Compound & Space group & System & Method & Remark & Substitution energy [eV] \\
\hline
SnGe$_3$Si$_6$ & R3m & P replacing Si ($\mathrm{P_{Si}}$) (site 6 of 6), substitution level 1/42 & BEEF-vdW & doubtful: it includes the strain energy of another functional's geometry & 0.58 \\